Calculated properties

Ag2ZnSnS4 [I-4] was studied in HSE06 hybrid DFT, where its unit cell volume (Z = 2) equals 372.6 Å³.
CaSnZnCdO4 [Pm] was studied in SOGGA, where its unit cell volume (8 atoms) equals 127.9 Å³.
ClF3 [Pnma] was studied in r2SCAN+rVV10, where its unit cell volume equals 221.1 Å³, its number of atoms in the cell equals 16 and its volume per atom equals 13.82 Å³.
Within r2SCAN+rVV10, Ti₂NbSe₆ [C2/m, monoclinic] is found to have a unit cell volume of 407.7 Å³ and a number of atoms in the cell of 18.
YGaAl2N4 [Cm] was studied in r2SCAN meta-GGA, where its unit cell volume equals 199.9 Å³ and its number of atoms in the cell equals 16.
Within r2SCAN meta-GGA, LaSc₂Ge₃ [C2/m, monoclinic] is found to have a unit cell volume of 521.0 Å³, a number of formula units Z of 4 and a volume per atom of 21.71 Å³.
Within GGA-PBEsol, NiAgIn [Imma, orthorhombic] is found to have a unit cell volume of 215.9 Å³, a number of atoms in the cell of 12 and a volume per atom of 17.99 Å³.
anatase titanium dioxide was studied in GFN1-xTB (tight binding), where its unit cell volume (12 atoms) equals 122.1 Å³ and its volume per atom equals 10.17 Å³.
ZnTiGa₂ [P4/mmm, tetragonal] was studied in PET-MAD-S 1.6 (machine-learned potential), where its unit cell volume equals 59.77 Å³, its number of atoms in the cell equals 4 and its volume per atom equals 14.94 Å³.
Within r2SCAN+rVV10, Zn₂InBi₂ [I4/mmm, tetragonal] is found to have a unit cell volume of 258.5 Å³ and a number of formula units Z of 2.
Within r2SCANh, MoO(P₂O₇) [P1, triclinic] is found to have a unit cell volume (11 atoms) of 150.7 Å³.
CuMg₂GaSe₄ [I4̄, tetragonal] was studied in r2SCAN meta-GGA, where its unit cell volume equals 384.2 Å³, its number of atoms in the cell equals 16 and its volume per atom equals 24.01 Å³.
chalcopyrite silver gallium telluride was studied in GGA-PBE, where its unit cell volume equals 506.0 Å³, its number of formula units Z equals 4 and its volume per atom equals 31.63 Å³.
Within r2SCAN meta-GGA, Tl3VS4 [I-43m] is found to have a unit cell volume (Z = 2) of 438.4 Å³.
Within PET-OMat-S (machine-learned potential), SrPd₂AsP₃ [Imm2, orthorhombic] is found to have a unit cell volume (Z = 2) of 289.8 Å³.
Within r2SCAN meta-GGA, TiMo [Cmmm] is found to have a unit cell volume of 63.43 Å³ and a number of atoms in the cell of 4.
Within PET-MAD-S 1.6 (machine-learned potential), HgGaTe₂ [I4/mcm, tetragonal] is found to have a unit cell volume (Z = 4) of 458.2 Å³ and a volume per atom of 28.64 Å³.
Within r2SCAN meta-GGA, Na₃WO₄Cl [P4/nmm, tetragonal] is found to have a unit cell volume (18 atoms) of 295.9 Å³ and a volume per atom of 16.44 Å³.
Within r2SCAN meta-GGA, RhCd [P63/mmc] is found to have a unit cell volume of 79.94 Å³ and a number of atoms in the cell of 4.
Within GGA-PBEsol, Hf₃TiC₄ [P4/mmm, tetragonal] is found to have a unit cell volume of 93.63 Å³ and a number of atoms in the cell of 8.
SnBrI [C2/m, monoclinic] was studied in rVV10, where its unit cell volume equals 454.7 Å³ and its number of formula units Z equals 4.
BaAg2SiSe4 [I222] was studied in r2SCAN+rVV10, where its unit cell volume (Z = 2) equals 412.3 Å³ and its volume per atom equals 25.77 Å³.
Within r2SCAN+rVV10, Rb₂NaAu₃As₂ [R3m, rhombohedral] is found to have a unit cell volume (hexagonal axes) of 641.3 Å³ and a number of atoms in the cell of 24.
CuAu-ordered Ga2AsSb [P-4m2] was studied in DFT-LDA, where its unit cell volume equals 99.74 Å³ and its number of formula units Z equals 1.
InGa₅P₂As₄ [Pm, monoclinic] was studied in GGA-PBEsol, where its unit cell volume (Z = 1) equals 271.9 Å³.
Within r2SCANh, Sr₁₆Ge₁₅SiO₄₈ [Fm3̄m, cubic] is found to have a unit cell volume of 3459 Å³ and a number of formula units Z of 4.
Within MACE-MPA-0 (machine-learned potential), HfTi₂VO₈ [Pm, monoclinic] is found to have a unit cell volume of 133.9 Å³ and a number of atoms in the cell of 12.
Within r2SCAN+U, bonshtedtite (sodium iron carbonophosphate) is found to have a unit cell volume of 302.6 Å³, a number of atoms in the cell of 26 and a volume per atom of 11.64 Å³.
Within r2SCAN+rVV10, Hf2ZrS6 [P-31m] is found to have a unit cell volume (9 atoms) of 202.8 Å³.
Li₂GaAlO₄ [R3̄m, rhombohedral] was studied in HSE06 hybrid DFT, where its unit cell volume (hexagonal axes) equals 201.4 Å³ and its number of formula units Z equals 3.
Mn₃Rh₂Ir₂ [I4/mmm, tetragonal] was studied in GGA-PBE, where its unit cell volume (14 atoms) equals 189.0 Å³.
Within r2SCAN meta-GGA, Sr₃GeO [Imma, orthorhombic] is found to have a unit cell volume (20 atoms) of 514.4 Å³ and a volume per atom of 25.72 Å³.